Crystal & Symmetry & Theory & Result \\
\hline
ordered Ga$_{0.75}$In$_{0.25}$N & Amm2, no. 38 & DFT (PBEsol) & unit cell volume (16 atoms) 197.8 Å³; volume per atom 12.36 Å³ \\
In$_5$PAs$_3$Sb & Cm, no. 8 & DFT (r2SCAN) & volume of the unit cell 583.1 Å³; number of formula units Z 2; volume per atom 29.15 Å³ \\